Crystal	Symmetry	Theory	Result
Ga2AlN3	#186	PBEsol+D3(BJ)	unit cell volume 130.6 Å³; number of atoms in the cell 12
PdNiAuSn	#119	DFT-PBEsol	unit cell volume 123.6 Å³; number of atoms in the cell 8
Pb3S2I2	#166	r²SCAN+rVV10	volume of the conventional unit cell (hexagonal axes, 21 atoms) 678.9 Å³
Ca3P4	#43	PET-OMAD-S+D3(BJ) (machine-learned potential)	unit cell volume (Z = 8) 1147 Å³; volume per atom 20.48 Å³
CaNb2O6	P-3	DFT-HSE06	conventional cell volume 120.1 Å³; number of formula units Z 1
LaMgPdCu	#160	DFT-r2SCAN	volume of the unit cell (hexagonal axes) 258.1 Å³; number of atoms in the cell 12; volume per atom 21.51 Å³
BiMgZnO4	#74	DFT-r2SCAN	unit-cell volume (28 atoms) 355.0 Å³
HoFe2B2	#139	mBEEF	volume of the conventional unit cell (Z = 2) 120.9 Å³
hexagonal lithium peroxide	#194	r²SCAN+rVV10	unit-cell volume 62.96 Å³; number of atoms in the cell 8
Y3HfO(OH)11	#1	r²SCAN+rVV10	cell volume V (27 atoms) 225.7 Å³; volume per atom 8.360 Å³
Cd6S2Te3Se	#8	DFT-r2SCAN	unit cell volume 736.8 Å³; number of formula units Z 2
TiPtO4	#109	r²SCAN+D3(BJ)	unit cell volume (Z = 4) 255.0 Å³
NbTi2SiC4	#156	r²SCAN+D3(BJ)	unit cell volume (Z = 1) 100.0 Å³
Hf2CuGa	#225	SevenNet-l3i5 (machine-learned potential)	cell volume 282.8 Å³; number of atoms in the cell 16
PtInSi	F-43m	r²SCAN+rVV10	volume of the unit cell (Z = 4) 227.6 Å³
CaSc2Ir3	#123	PET-OMat-S (machine-learned potential)	unit cell volume (Z = 1) 107.2 Å³